[r²SCAN] CaAg2ZnGa (Imm2): lightness (L*) = 91, CIE a* = -5, b* (CIELAB color) = 8, metric chroma C*_ab = 9
[r²SCAN+rVV10] Cs3PtO2 (Pnnm): elastic constant C44 = 12.8 GPa, elastic constant C55 = 10.4 GPa, elastic constant C66 = 22.4 GPa
[r²SCAN+rVV10] La5SbS4 (I4/mmm): absorptive part of the interband relative permittivity at 3 eV = 3.6, absorptive part of the interband relative permittivity at 5 eV = 5.4
[HSE] CoGaAlS4 (P4122): calculated minimum direct band gap = 2.27 eV
[r²SCAN+rVV10 with HSE06 band edges] film of Co(0001) on Ti-terminated PbTiO3(100): electron injection barrier = 0.910 eV
[r²SCAN] Ba6Sc2W3O18 (R-3m), at T = 600 K: phonon frequency below which 50% of the heat is carried = 56 1/cm, phonon frequency below which 90% of the heat is carried = 298 1/cm
[r²SCAN] Ba2CaB2Se2S4 (P-1): calculated band gap = 2.28 eV
[r²SCAN] Ca2VN3 (Cmce): m*_DOS (electrons) = 1.2 mₑ, effective conduction band density of states (300 K) = 3.4e+19 per cm³, energy distance from the lowest conduction band to the next = 0.20 eV, hole mass = 0.72 mₑ, hole DOS effective mass = 1.7 mₑ, VB effective density of states at room temperature = 5.6e+19 per cm³